First-principles data

[r²SCAN] B4IrW (P-6m2): cell volume V (Z = 1) = 56.22 Å³
[PBE+rVV10L] S6Sn2Ti (P-3m1): volume of the unit cell = 200.5 Å³, number of atoms in the cell = 9
[MACE-MPA-0 (machine-learned potential)] AgLaOS (Cmme): unit cell volume (Z = 4) = 314.1 Å³
[DFT-LDA] Br6GaRb (P1): unit-cell volume (8 atoms) = 271.1 Å³, volume per atom = 33.88 Å³
[r²SCAN+rVV10] AsKO5Ti (Pna21): cell volume (Z = 8) = 920.3 Å³
[rMS-RPBEl] Co2NiTi (P4/mmm): volume of the conventional unit cell = 46.36 Å³, number of formula units Z = 1
[r²SCAN] NP2V5 (Pbam): conventional cell volume = 182.9 Å³, number of formula units Z = 2, volume per atom = 11.43 Å³
[DFT-LDA] V3Ru (Fm-3m): cell volume V = 201.3 Å³, number of atoms in the cell = 16, volume per atom = 12.58 Å³